At the HSE06 level, orthorhombic Na2PdTe2 (Cmc2_1) shows a total magnetic moment per formula unit of 0.00 μB.
At the PBE level, tetragonal LiBa2AlGe2 (P-4m2) shows a total magnetic moment per formula unit of 0.00 μB.
At the LDA level, tetragonal Sc3V3Tl2C2 (P-4m2) (remark: another spin order may be lower) shows a total magnetic moment per formula unit of 2.77 μB.
At the BEEF-vdW level, rhombohedral NbNi4 (R-3m) (remark: another spin order may be lower) shows a total magnetic moment per formula unit of 1.77 μB.